Calculated properties

With r2SCAN+rVV10, we obtain for FeNbTe3 [P21/m] an energy of exfoliation of 21.1 meV/Å^2.

Calculations on La2SiAt2 [P-3m1] with r2SCAN+rVV10 yield an energy of exfoliation of 13.8 meV/Å^2, an E<sub>exf</sub> per atom of 48 meV/atom and an E<sub>exf</sub> (lower-energy stacking) of 14.3 meV/Å^2.

With r2SCAN+U+rVV10, we obtain for TlWOCl<sub>4</sub> [C2/m] an energy of exfoliation of 14.8 meV/Å^2, an E<sub>exf</sub> per atom of 60 meV/atom and an IE (monolayer) of 6.94 eV.

Calculations on MoS2 [P-6m2] with rev-vdW-DF2 yield an energy of exfoliation of 23.11 meV/Å^2.